Calculations on LiCoMnO4 (space group Imma) with r2SCAN+U yield an E_hull of 0.0 meV per atom and a mass density of 4.73 g/cm3. Calculations on Cs5KF6 (space group C2/m) with r2SCAN yield an E_hull of 14 meV per atom, an E_coh per atom of 3.65 eV/atom and a mass density of 4.40 g/cm3.